Computed values

Calculations on ZnCd3Se4 (Amm2) with PBEsol yield a volume of the conventional unit cell (16 atoms) of 446.6 Å³.
With PET-OMat-S (machine-learned potential), we obtain for Y4PdPtN4 (Cmmm) a volume of the conventional unit cell (20 atoms) of 303.5 Å³ and a volume per atom of 15.18 Å³.
With r2SCAN, we obtain for GdInO2 (C2/m) a volume of the conventional unit cell (Z = 40) of 2610 Å³ and a volume per atom of 16.31 Å³.
Calculations on Fe2Co2Al7 (I4/mmm) with r2SCAN yield a volume of the conventional unit cell of 271.5 Å³ and a number of atoms in the cell of 22.
With Stillinger-Weber (force field), we obtain for Zn2SSe (R3m) a volume of the conventional unit cell (hexagonal axes) of 257.1 Å³, a number of formula units Z of 3 and a volume per atom of 21.42 Å³.
Calculations on MgCdZn3Te5 (Imm2) with r2SCAN yield a volume of the conventional unit cell of 617.0 Å³ and a number of atoms in the cell of 20.
Calculations on hcp Tm with BLYP yield a volume of the conventional unit cell (2 atoms) of 62.26 Å³.
Calculations on Be15Ge16AsP32 (P-4) with r2SCAN yield a volume of the conventional unit cell of 1134 Å³, a number of atoms in the cell of 64 and a volume per atom of 17.72 Å³.
Calculations on Cs2S3 (Cmc21) with PBE yield a volume of the conventional unit cell of 735.4 Å³ and a number of atoms in the cell of 20.
With PBE+D4, we obtain for Cd5HgSe2Te4 (P3m1) a volume of the conventional unit cell of 394.9 Å³ and a number of atoms in the cell of 12.
With LDA, we obtain for InGaAsSb (R3m) a volume of the conventional unit cell (hexagonal axes, 12 atoms) of 332.4 Å³ and a volume per atom of 27.70 Å³.
With PBEsol, we obtain for Ru2Pt4CoCu (C222) a volume of the conventional unit cell (16 atoms) of 218.1 Å³ and a volume per atom of 13.63 Å³.
Calculations on TaFe2 (P63/mmc) with PBE yield a volume of the conventional unit cell of 156.7 Å³ and a number of formula units Z of 4.
With rVV10, we obtain for SnSiGe2 (P3m1) a volume of the conventional unit cell of 106.5 Å³ and a number of formula units Z of 1.
Calculations on Fe3GeH (Pm-3m) with r2SCAN yield a volume of the conventional unit cell (5 atoms) of 51.45 Å³.
With r2SCAN, we obtain for CoNiGeSi (Pmc21) a volume of the conventional unit cell (8 atoms) of 99.17 Å³.